crystal  space group  method  result
ZrTi₂Au  Ama2  r²SCAN  cell volume 289.0 Å³; number of formula units Z 4; volume per atom 18.06 Å³
MnB₂  P6₃/mmc  r2SCAN+rVV10  cell volume 94.23 Å³; number of formula units Z 4
Hf₂MoTi₂N₅  Imm2  MACE-MPA-0 (machine-learned potential)  cell volume 213.6 Å³; number of atoms in the cell 20
Lu₇Ir₂Te₂  Imm2  PBE  cell volume (Z = 2) 558.1 Å³
Cd₂SnGeAs₄  P1  LDA  cell volume 416.4 Å³; number of formula units Z 2
YCo₂GaC  Cmcm  r²SCAN  cell volume 273.6 Å³; number of formula units Z 4
Bi₅GeS₅  C2/m  PBEsol  cell volume (22 atoms) 576.2 Å³; volume per atom 26.19 Å³
KAlHf₂S₅O  Amm2  PBE  cell volume (20 atoms) 458.4 Å³
BaCu₂Al  R3̄m  r²SCAN  cell volume (hexagonal axes, Z = 3) 275.5 Å³; volume per atom 22.96 Å³
Be₂TeS  P4̄m2  PET-OMAD-S (machine-learned potential)  cell volume (4 atoms) 71.76 Å³; volume per atom 17.94 Å³
Au₂Cu  P3̄m1  SevenNet-l3i5 (machine-learned potential)  cell volume (Z = 1) 49.05 Å³
MgCdSnSe2S  Cm  r2SCAN+D3(BJ)-ATM  cell volume (24 atoms) 539.0 Å³
LaIn2ScO6  R3  PBEsol  cell volume (hexagonal axes) 398.5 Å³; number of atoms in the cell 30
Hf2SnSSe5  P3m1  rVV10  cell volume 232.2 Å³; number of formula units Z 1; volume per atom 25.80 Å³
double perovskite Ca₂FeSbO₆  -  r2SCAN+U  cell volume 233.6 Å³; number of atoms in the cell 20; volume per atom 11.68 Å³
ScPdGa  Pnma  r2SCAN+SOC  cell volume 206.7 Å³; number of formula units Z 4
BPO4  P61  r²SCAN  cell volume 389.2 Å³; number of atoms in the cell 36
Sc2Cu2Sn  Cmmm  r2SCAN+SOC  cell volume (10 atoms) 181.5 Å³; volume per atom 18.15 Å³
HfNb2S3  P-62m  r²SCAN  cell volume (6 atoms) 96.72 Å³; volume per atom 16.12 Å³
CuGaO2  P3m1  PBEsol  cell volume 47.40 Å³; number of atoms in the cell 4
TiOsGa₂  F4̄3m  BEEF-vdW  cell volume 239.5 Å³; number of formula units Z 4
SrIn2Ag  P4/mmm  PBEsol  cell volume 98.64 Å³; number of atoms in the cell 4
Ta5C3P2  R-3m  HSE12s  cell volume (hexagonal axes, Z = 3) 382.1 Å³
Cd₂MnO₃  P3̄m1  r²SCAN  cell volume (6 atoms) 74.44 Å³